BaMgAu2 in Pnma, orthorhombic | r²SCAN | density of states at the Fermi energy including spin-orbit interaction 0.50 per eV per atom